Simulation summary

PBEsol+DMFT predicts that SnRh2Sc (No. 123) (remark: doubtful: the result may owe much to the strain of another method's geometry) has an electronic heat capacity coefficient γ of 4.532 mJ/(mol K²).
r2SCAN+rVV10 predicts that Y3LaSr4Te8 (No. 166) has an energy above hull of 44 meV/atom, a cohesive energy of 4.61 eV/atom, a states at Fermi level of 0.43 per eV per atom, an unenhanced Sommerfeld coefficient of 16.2 mJ/(mol K²), a density of 5.59 g/cm³ and a formation energy with spin-orbit coupling of -1.790 eV/atom.
r²SCAN gives Sn3Pd2La (No. 57) an energy above hull of 7 meV/atom, a cohesive energy of 4.39 eV/atom, a states at Fermi level of 0.37 per eV per atom, an unenhanced Sommerfeld coefficient of 5.28 mJ/(mol K²), a density of 8.54 g/cm³ and a formation energy with spin-orbit coupling of -0.736 eV/atom.
PBEsol+DMFT predicts that RhRu2Ti3 (No. 123) has an electronic heat capacity coefficient γ of 9.390 mJ/(mol K²).
PBEsol+DMFT predicts that Ir2CoNi (C2/m) (+1.5% uniaxial strain along [100]) has an electronic heat capacity coefficient γ of 35.088 mJ/(mol K²).
r²SCAN predicts that Cu6AgAu5 (Cmmm) has an energy above hull of 21 meV/atom, a cohesive energy of 3.65 eV/atom, a states at Fermi level of 0.29 per eV per atom, an unenhanced Sommerfeld coefficient of 8.2 mJ/(mol K²), a density of 14.06 g/cm³ and a formation energy with spin-orbit coupling of -0.045 eV/atom.
r2SCAN+rVV10 predicts that La8P3SeS4 (No. 166) has an energy above hull of 6 meV/atom, a cohesive energy of 5.96 eV/atom, a states at Fermi level of 0.34 per eV per atom, an unenhanced Sommerfeld coefficient of 12.8 mJ/(mol K²) and a density of 5.53 g/cm³.
r2SCAN+rVV10 predicts that a-Si–Al–O–N (24.2 at.% Si, 16.8 at.% Al, 30.1 at.% O and 28.9 at.% N) (remark: a learned potential made the glass) has a vibrational entropy at 300 K of 1.43 k_B per atom and a zero-point energy of 103 meV/atom.
r²SCAN predicts that Fe4P3 (No. 12) has an energy above hull of 64 meV/atom, a cohesive energy of 4.45 eV/atom, a states at Fermi level of 0.34 per eV per atom, an unenhanced Sommerfeld coefficient of 5.60 mJ/(mol K²) and a density of 6.42 g/cm³.
r2SCAN+rVV10 predicts that Cu2InAlTe4 (I-4) has an isochoric heat capacity (50 K) of 83.2 J/(mol K), an isochoric heat capacity (100 K) of 142.4 J/(mol K), an isochoric heat capacity (200 K) of 180.0 J/(mol K), an isochoric heat capacity (298 K) of 190.4 J/(mol K), an isochoric heat capacity (600 K) of 196.8 J/(mol K) and an isochoric heat capacity (1000 K) of 198.4 J/(mol K).
PBEsol+DMFT gives InSnNi2 (No. 123) an electronic heat capacity coefficient γ of 3.020 mJ/(mol K²).
PBEsol+DMFT predicts that L10 CoPt (P4/mmm) has an electronic heat capacity coefficient γ of 36.42 mJ/(mol K²).
PBEsol+DMFT gives CoLaGe (No. 129) an electronic heat capacity coefficient γ of 11.484 mJ/(mol K²).
r²SCAN predicts that Gd3NbO7 (Pnma) has an isochoric heat capacity (50 K) of 44 J/(mol K), an isochoric heat capacity (100 K) of 103 J/(mol K), an isochoric heat capacity (200 K) of 183 J/(mol K), an isochoric heat capacity (298 K) of 221 J/(mol K), an isochoric heat capacity (600 K) of 258 J/(mol K) and an isochoric heat capacity (1000 K) of 268 J/(mol K).
r2SCAN+rVV10 predicts that HgAg2SiTe4 (No. 121) has an isochoric heat capacity (50 K) of 104.0 J/(mol K), an isochoric heat capacity (100 K) of 152.8 J/(mol K), an isochoric heat capacity (200 K) of 183.2 J/(mol K), an isochoric heat capacity (298 K) of 191.2 J/(mol K), an isochoric heat capacity (600 K) of 197.6 J/(mol K) and an isochoric heat capacity (1000 K) of 198.4 J/(mol K).
r²SCAN predicts that ZnCuPt3 (No. 15) has an energy above hull of 42 meV/atom, a cohesive energy of 4.79 eV/atom, a states at Fermi level of 0.42 per eV per atom, an unenhanced Sommerfeld coefficient of 4.95 mJ/(mol K²), a density of 16.69 g/cm³ and a formation energy with spin-orbit coupling of -0.288 eV/atom.
PBEsol+DMFT gives HfTiTaPd (P4mm) an electronic heat capacity coefficient γ of 9.664 mJ/(mol K²).
r2SCAN, quasi-harmonic to first order, at constant pressure, with the electrons' part, if any predicts that 3C-carborundum (SiC) (No. 216) has a heat capacity at constant pressure at 300 K by r2SCAN of 26.8 J/(mol K). In the lab, SiC (F-43m) shows a heat capacity of 28.5 J/(mol K) (3C, polycrystal, 293 K).
r2SCAN+rVV10 gives ScPSe2S2 (P-1) an isochoric heat capacity (50 K) of 36.6 J/(mol K), an isochoric heat capacity (100 K) of 77.4 J/(mol K), an isochoric heat capacity (200 K) of 117.0 J/(mol K), an isochoric heat capacity (298 K) of 132.0 J/(mol K), an isochoric heat capacity (600 K) of 144.6 J/(mol K) and an isochoric heat capacity (1000 K) of 147.6 J/(mol K).
r²SCAN gives TmZnSn2 (P4/nmm) (remark: 4f levels left out) an energy above hull of 33 meV/atom, a states at Fermi level of 0.39 per eV per atom, an unenhanced Sommerfeld coefficient of 3.64 mJ/(mol K²), a density of 8.69 g/cm³ and a formation energy with spin-orbit coupling of -0.436 eV/atom.
r²SCAN predicts that Al8Rh2Mn (No. 71) has an energy above hull of 25 meV/atom, a cohesive energy of 4.46 eV/atom, a states at Fermi level of 0.20 per eV per atom, an unenhanced Sommerfeld coefficient of 5.3 mJ/(mol K²) and a density of 4.88 g/cm³.
PBEsol+DMFT gives Sc4NiMg3 (No. 229) an electronic heat capacity coefficient γ of 21.776 mJ/(mol K²).
r2SCAN+rVV10 gives C12H8MnN2O4 (No. 15) an isochoric heat capacity (50 K) of 57 J/(mol K), an isochoric heat capacity (100 K) of 122 J/(mol K), an isochoric heat capacity (200 K) of 202 J/(mol K), an isochoric heat capacity (298 K) of 275 J/(mol K), an isochoric heat capacity (600 K) of 440 J/(mol K) and an isochoric heat capacity (1000 K) of 545 J/(mol K).
PBEsol+DMFT predicts that Co8Rh (No. 139) has an electronic heat capacity coefficient γ of 96.66 mJ/(mol K²).
r²SCAN predicts that hcp Ni (P63/mmc) has an energy above hull of 47 meV/atom, a cohesive energy of 4.61 eV/atom, a states at Fermi level of 1.53 per eV per atom, an unenhanced Sommerfeld coefficient of 3.62 mJ/(mol K²) and a density of 9.24 g/cm³. In the lab, Ni (fcc, Fm-3m) shows a cohesive energy of 4.45 eV per atom (sublimation energy) and a Sommerfeld coefficient of 7.1 mJ/(mol K²). In the lab, Ni (α) shows a density of 8.9 g/cm³ (293 K).
r²SCAN gives AlGaZnTi (No. 47) an energy above hull of 0.0 meV/atom, a cohesive energy of 3.57 eV/atom, a states at Fermi level of 0.28 per eV per atom, an unenhanced Sommerfeld coefficient of 2.64 mJ/(mol K²) and a density of 5.85 g/cm³.
r2SCAN+U predicts that NbVO4 (P2/c) has a vibrational entropy (50 K) of 3.6 J/(mol K), a vibrational entropy (100 K) of 18.0 J/(mol K), a vibrational entropy (200 K) of 59.4 J/(mol K), a vibrational entropy (298 K) of 99.0 J/(mol K), a vibrational entropy (600 K) of 187.8 J/(mol K) and a vibrational entropy (1000 K) of 260.4 J/(mol K).
r²SCAN predicts that Mo2VSi (No. 131) has an energy above hull of 30 meV/atom, a cohesive energy of 5.58 eV/atom, a states at Fermi level of 0.49 per eV per atom, an unenhanced Sommerfeld coefficient of 4.56 mJ/(mol K²) and a density of 8.03 g/cm³.
r²SCAN predicts that VTaGeC (No. 187) has an energy above hull of 30 meV/atom, a cohesive energy of 6.54 eV/atom, a states at Fermi level of 0.39 per eV per atom, an unenhanced Sommerfeld coefficient of 3.68 mJ/(mol K²), a density of 10.11 g/cm³ and a formation energy with spin-orbit coupling of -0.514 eV/atom.
r2SCAN, harmonic, at constant volume gives Sr6ScAlB6O18 (No. 148) a harmonic heat capacity at 298 K by r2SCAN of 531 J/(mol K).
r²SCAN predicts that Al2Ni2La (No. 129) has an energy above hull of 75 meV/atom, a cohesive energy of 4.60 eV/atom, a states at Fermi level of 0.75 per eV per atom, an unenhanced Sommerfeld coefficient of 8.80 mJ/(mol K²) and a density of 5.85 g/cm³.
r²SCAN predicts that MgGaSb (Pnma) has an isochoric heat capacity (50 K) of 36.6 J/(mol K), an isochoric heat capacity (100 K) of 57.9 J/(mol K), an isochoric heat capacity (200 K) of 69.6 J/(mol K), an isochoric heat capacity (298 K) of 72.3 J/(mol K), an isochoric heat capacity (600 K) of 74.1 J/(mol K) and an isochoric heat capacity (1000 K) of 74.7 J/(mol K).